Simulation summary

We ran r2SCAN+rVV10 on Tl3CuNb2Se12 (space group P21/c) and found that its conventional cell volume is 1902 Å³ and its number of formula units Z is 4.